Simulation summary

crystal, space group, system, functional, result
tetragonal Li4Cu, I4/mmm, -, DFT-PBEsol, lowest Γ-point phonon frequency excluding acoustic modes (imaginary reported as negative) 88.40 cm-1
trigonal MgZn3S3Te, P3m1, -, DFT (r2SCAN), "lowest Γ-point phonon frequency excluding acoustic modes (imaginary reported as negative) 36.96 cm-1; mean phonon thermal conductivity κph at a temperature of 300 K 7.262 W/(m·K); κ_lat ⊥ c at 300 K 8.180 W/(m·K); lattice contribution to the c-axis thermal conductivity at 300 K 5.426 W/(m·K); isotopically pure lattice thermal conductivity κ_pure at 300 K, averaged over x, y and z 7.541 W/(m·K)"
tetragonal Al3PAs2, I-4m2, "+1.6% (110) biaxial strain, out-of-plane dimension fixed", DFT (r2SCAN), lowest Γ-point phonon frequency excluding acoustic modes (imaginary reported as negative) 103.9 cm-1
tetragonal BaSrBiF, P4/nmm, -, r²SCAN+D3(BJ), lowest Γ-point phonon frequency excluding acoustic modes (imaginary reported as negative) 33.77 cm-1